Computed values

compound & space group & method & enthalpy of formation [eV per atom] \\
\hline
Al2PdNi3Hf2 & P3m1 & r2SCAN & -0.69 \\
Ge3C & R-3m & PET-OMat-S (machine-learned potential) & 0.55 \\